We ran r2SCAN on Sc4Ru3Ir [I4/mmm, #139] and found that its mean imaginary dielectric constant ε₂ due to interband transitions at wavelengths of 800 to 2500 nm is 9.0.